When InGaAl₂N₄ in #156 is calculated with DFT (PBE), the cell volume (8 atoms) is 97.62 Å³. We ran PET-OMat-S (machine-learned potential) on La₂TaNb₃Rh₄ in #21 and found that its unit cell volume is 428.5 Å³ and its number of formula units Z is 2.